DFT results

| Crystal | Space group | System | Theory | Remark | Result |
|---|---|---|---|---|---|
| Na4PuO4(OH)3·2H2O | P-1 | neutral Na vacancy, site 2i at 0.45 0.16 0.92, Na-rich | r²SCAN | - | formation energy of the unrelaxed defect 5.40 eV |
| trigonal GeSiTe$_{3}$ | P$\bar{3}$1m | neutral Te vacancy defect (Vac$_{Te}$), at the Te-rich extreme | r2SCAN+rVV10 | - | formation energy of the unrelaxed defect 1.68 eV |
| Ag4CdGe2S7 | Cc | neutral Ag vacancy, site 4a at 0.22 0.31 0.07, Ag-rich | r²SCAN | - | formation energy of the unrelaxed defect 1.21 eV |
| α-copper(II) orthovanadate | - | neutral O vacancy defect (Va$_{O}$), under O-rich conditions, 2i site with fractional coordinates 0.31, 0.64, 0.17 | r²SCAN | - | formation energy of the unrelaxed defect 4.28 eV |
| rhombohedral CaMn(CO$_{3}$)$_{2}$ | R$\bar{3}$ | neutral C vacancy defect (Vac$_{C}$), at the C-rich extreme | r2SCAN+U | - | formation energy of the unrelaxed defect 9.58 eV; total moment difference (final − initial) 2 μ_B |
| alpha-Ga$_{4}$GeO$_{8}$ | - | neutral Ge vacancy defect (Vac$_{Ge}$), at the Ge-rich extreme | r²SCAN | - | formation energy of the unrelaxed defect 12.93 eV |
| orthorhombic BaY$_{2}$S$_{4}$ (barium yttrium sulfide) | Pnma | neutral S vacancy defect (Vac$_{S}$), 4c site (0.48, 0.25, 0.28), under S-rich conditions | r2SCAN+rVV10 | - | formation energy of the unrelaxed defect 5.15 eV |
| orthorhombic CaRhIn intermetallic | Pnma | neutral Ca vacancy defect (Vac$_{Ca}$), at the Ca-rich extreme | r²SCAN | - | formation energy of the unrelaxed defect 3.05 eV; total moment difference (final − initial) 0.0 μ_B |
| tetragonal Sc$_{2}$Ti$_{2}$GeSi | P4mm | neutral Si vacancy defect (Vac$_{Si}$), at the Si-rich extreme | r²SCAN | - | formation energy of the unrelaxed defect 3.56 eV; total moment difference (final − initial) 0.9 μ_B |
| BiScO3 | Pnma | neutral Bi vacancy, site 8d at 0.13 0.0 0.32, Bi-rich | r²SCAN | - | formation energy of the unrelaxed defect 7.96 eV; total moment difference (final − initial) 1 μ_B |
| orthorhombic Mg$_{5}$MnRh$_{6}$ intermetallic | Cmmm | neutral Mn vacancy defect (Vac$_{Mn}$), at the Mn-rich extreme | r²SCAN | ends as Rh on Mn's site beside a vacancy of Rh | formation energy of the unrelaxed defect 3.76 eV; total moment difference (final − initial) 2.5 μ_B |
| orthorhombic La$_{3}$Pt$_{2}$Zn$_{2}$Ge$_{4}$ (lanthanum platinum zinc germanide) | Immm | neutral Pt vacancy defect (Vac$_{Pt}$), at the Pt-rich extreme | r²SCAN | - | formation energy of the unrelaxed defect 2.33 eV; total moment difference (final − initial) 0.0 μ_B |
| trigonal Rb$_{2}$W$_{3}$O$_{9}$(TeO$_{3}$) | P31c | neutral Rb vacancy defect (Vac$_{Rb}$), 2b site (1/3, 2/3, 0), Rb-rich conditions | r²SCAN | - | formation energy of the unrelaxed defect 5.85 eV; total moment difference (final − initial) 1 μ_B |
| tetragonal strontium orthostannate | P4$_{2}$/ncm | neutral O vacancy defect (Vac$_{O}$), under O-rich growth conditions, 4a site at x = 0.75, y = 0.25, z = 0 | r²SCAN | - | formation energy of the unrelaxed defect 5.13 eV; total moment difference (final − initial) 0.0 μ_B |
| rhombohedral Y$_{3}$ScRh$_{8}$ intermetallic | R3m | neutral Rh vacancy defect (Vac$_{Rh}$), Wyck. 9b, frac. coords. 0.17 0.83 0.4, Rh-rich environment | r²SCAN | - | formation energy of the unrelaxed defect 2.41 eV; total moment difference (final − initial) 0.0 μ_B |
| clinopyroxene MgGeO3 | C2/c | neutral O vacancy, site 8f at 0.12 0.26 0.12, O-rich | r²SCAN | - | formation energy of the unrelaxed defect 4.46 eV; total moment difference (final − initial) 0.0 μ_B |